## BaP₃ (space group C2/m, #12), carbon replacing phosphorus (C_{P}), site 4i at 0.41 0 0.02, in the growth that favours it most
r²SCAN+rVV10 with HSE06 band edges results
formation energy at the VBM for charge state +2: 2.19 eV
formation energy at the VBM for charge state +1: 1.83 eV
formation energy at the VBM for charge state 0: 2.10 eV
formation energy at the VBM for charge state -1: 2.91 eV